Computed values

r²SCAN predicts that Na4UO5 (space group I4/m) (at 600 K) has a cubic forces at classical thermal displacements percent of harmonic of 24, a four phonon percent of heat carrying phonons scattering of 24 and a tunnelling percent of conductivity of 18.
r²SCAN gives trigonal HgAs2O6 (space group P-31m) (at 600 K) a cubic forces at classical thermal displacements percent of harmonic of 16, a four phonon percent of heat carrying phonons scattering of 13 and a tunnelling percent of conductivity of 10.
r²SCAN+rVV10 predicts that tetragonal CaBiSe2F (space group P4/nmm) (at 300 K) has a cubic forces at classical thermal displacements percent of harmonic of 21, a four phonon percent of heat carrying phonons scattering of 8 and a tunnelling percent of conductivity of 7.
r²SCAN+rVV10 gives orthorhombic Sr2CaP2 (space group Cmc2_1) (at 600 K) a cubic forces at classical thermal displacements percent of harmonic of 24, a four phonon percent of heat carrying phonons scattering of 9 and a tunnelling percent of conductivity of 20.
r²SCAN predicts that rhombohedral LiAsF6 (space group R-3) (at 300 K) has a cubic forces at classical thermal displacements percent of harmonic of 15, a four phonon percent of heat carrying phonons scattering of 30 and a tunnelling percent of conductivity of 16.
r²SCAN+U predicts that NiMn2O6 (space group P-31m) (at 600 K) has a cubic forces at classical thermal displacements percent of harmonic of 20, a four phonon percent of heat carrying phonons scattering of 7 and a tunnelling percent of conductivity of 6.
r²SCAN+rVV10 gives monoclinic CuMnInSe3 (space group Cm) (at 300 K) a cubic forces at classical thermal displacements percent of harmonic of 23, a four phonon percent of heat carrying phonons scattering of 20 and a tunnelling percent of conductivity of 2.
r²SCAN+rVV10 predicts that Ca3BiAs (space group Pmmn) (at 300 K) has a cubic forces at classical thermal displacements percent of harmonic of 18, a four phonon percent of heat carrying phonons scattering of 19 and a tunnelling percent of conductivity of 15.